{"formula": "CeSi", "sg": "Pnma", "xc": "revTPSS", "total spin moment [μB/formula unit]": 0.7}
{"formula": "Ni2La2I", "sg": "C2/m", "xc": "r2SCAN", "total spin moment [μB/formula unit]": 0.00}
{"formula": "V2Pd3Au3", "sg": "Fmmm", "xc": "HSE06", "remark": "another spin order may be lower", "total spin moment [μB/formula unit]": 5.47}
{"formula": "In2CoY", "sg": "Pmma", "xc": "r2SCAN", "remark": "the magnetic order is undecided", "total spin moment [μB/formula unit]": 1.8}
{"formula": "CuBi5S8", "sg": "C2", "xc": "r2SCAN+rVV10", "total spin moment [μB/formula unit]": 0.00}
{"formula": "SnCoO3", "sg": "R-3", "xc": "revTPSS", "remark": "other calculations of this phase find no net moment", "total spin moment [μB/formula unit]": 3.00}
{"formula": "TiTaSi", "sg": "F-43m", "xc": "PBEsol", "remark": "another spin order may be lower", "total spin moment [μB/formula unit]": 2.38}
{"formula": "Y2O2(CN2)", "sg": "P-3m1", "xc": "r2SCAN", "total spin moment [μB/formula unit]": 0.00}
{"formula": "BeNaAs", "sg": "P63/mmc", "xc": "HSE06", "total spin moment [μB/formula unit]": 0.00}
{"formula": "Al4Pt2Ho3", "sg": "P-6", "xc": "r2SCAN", "remark": "4f moments left out", "total spin moment [μB/formula unit]": 0.00}
{"formula": "AuMoN", "sg": "P4mm", "xc": "r2SCAN", "total spin moment [μB/formula unit]": 0.00}
{"formula": "Fe4O5", "sg": "Cmcm", "xc": "revPBE+D3", "remark": "D3 may have made this false; in its own antiferromagnetic order", "total spin moment [μB/formula unit]": 0.00}